Calculated properties

CaAl4 (I4/mmm), Sc substituting for Ca, 1 in 9 by r2SCAN+SOC -> substitutional energy 1.0 eV
Bi₃Y₄ (I4̄3d), antimony-for-bismuth substitution, 1 of 12 replaced by optB88-vdW (remark: doubtful: it includes the strain energy of another functional's geometry) -> substitutional energy -0.6 eV
Ge₇C₅ (Cm), aluminum-for-germanium substitution (site 5 of 7), 1 of 21 replaced by DFT-HSE06 -> substitutional energy -1.0 eV
Zn₂CdMgO₄ (Cmmm), chlorine-for-oxygen substitution (next to 2 Cd, 2 Mg and 2 Zn), 1 of 16 replaced by AM05 (remark: doubtful: it includes the strain energy of another functional's geometry) -> substitutional energy 3.8 eV
Ba2SrGa (P4/mmm), La substituting for Ba, 1 in 16 by DFT-r2SCAN -> substitutional energy 0.0 eV